Mg2NiAgSb2 in #115 by DFT (LDA) => cell volume V 116.9 Å³, number of formula units Z 1
Zr3NO in #148 by DFT (r2SCAN) => cell volume (hexagonal axes, Z = 6) 433.1 Å³
Cs2PbBr3Cl in Immm by r²SCAN+rVV10 => volume of the conventional unit cell (Z = 2) 588.3 Å³
KCa2Ni2Ru4P6 in #139 by DFT (r2SCAN) => volume of the conventional unit cell 504.6 Å³, number of atoms in the cell 30
CoPt2Al4 in #166 by DFT (r2SCAN) => volume of the conventional unit cell (hexagonal axes) 305.8 Å³, number of formula units Z 3
In2PSb in P-4m2 by DFT (PBE) => cell volume V 124.9 Å³, number of atoms in the cell 4
V2Se3Te in #187 by r²SCAN+D3(BJ) => volume of the unit cell 260.0 Å³, number of atoms in the cell 12
CoIrAl2 in I4/mmm by DFT (PBEsol) => volume of the conventional unit cell (16 atoms) 199.4 Å³, volume per atom 12.46 Å³
ZnSiO3 in Cm by rigid-ion Morse (force field) => unit cell volume (Z = 4) 200.7 Å³, volume per atom 10.03 Å³
Zr3Ga in Pm-3n by DFT (r2SCAN) => cell volume V 166.4 Å³, number of formula units Z 2
CdPdAu6 in I4/mmm by DFT (r2SCAN) => unit cell volume 278.5 Å³, number of formula units Z 2, volume per atom 17.41 Å³
Al5Ga3Sb4As4 in #8 by HISS+SOC => unit cell volume (32 atoms) 837.6 Å³
Sb2XeF16 in P-1 by r²SCAN+rVV10 => cell volume V 558.6 Å³, number of formula units Z 2, volume per atom 14.70 Å³
La6SnGe2S14 in #143 by DFT (r2SCAN) => volume of the unit cell (Z = 1) 559.6 Å³
Pb5SSe2Te2 in #44 by DFT (LDA) => cell volume V (20 atoms) 571.2 Å³
V2O5 in C2/m by r²SCAN+U => cell volume V (28 atoms) 379.1 Å³
ScCo3Al2 in #123 by hybrid DFT (HSE06) => conventional cell volume 73.84 Å³, number of atoms in the cell 6, volume per atom 12.31 Å³
LiVO3 in #15 by DFT (PBE) => cell volume 641.8 Å³, number of formula units Z 8
TiSiC2 in R3m by DFT (PBEsol) => cell volume (hexagonal axes, 12 atoms) 139.6 Å³
Sc2TaCO2 in P63/mmc by DFT (r2SCAN) => unit cell volume (12 atoms) 139.4 Å³
Cd2ZnS2Te in P3m1 by DFT (PBEsol) => volume of the unit cell 154.2 Å³, number of formula units Z 1
Hf3RhAu2Al3 in #189 by PET-MAD-S 1.6 (machine-learned potential) => unit cell volume 157.9 Å³, number of atoms in the cell 9
C2H12F6N6Zr in P-1 by r²SCAN+rVV10 => cell volume V 488.7 Å³, number of atoms in the cell 54
Ho3ScNb4C8 in #166 by DFT (r2SCAN) => volume of the unit cell (hexagonal axes, Z = 3) 613.0 Å³, volume per atom 12.77 Å³
HfZrMoIr in F-43m by DFT (LDA) => volume of the conventional unit cell (16 atoms) 269.6 Å³
CaMgZn2In in #119 by DFT (PBEsol) => cell volume 216.4 Å³, number of formula units Z 2, volume per atom 21.64 Å³
PbCd3S4 in #6 by hybrid DFT (HSE06) => unit cell volume 221.0 Å³, number of formula units Z 1
Cs2SrZn2Se4 in #12 by MACE-MPA-0+D3(BJ) (machine-learned potential) => unit-cell volume 550.1 Å³, number of formula units Z 2
beta-CaGe2 by DFT (r2SCAN) => cell volume (hexagonal axes, 18 atoms) 421.0 Å³
GeSn4C in Cm by DFT (r2SCAN) => unit cell volume (12 atoms) 308.9 Å³
HfTa12O29 in I-4m2 by DFT (r2SCAN) => cell volume (Z = 2) 1100 Å³
Mo2TaWN2 in #99 by DFT (r2SCAN) => cell volume V (6 atoms) 72.79 Å³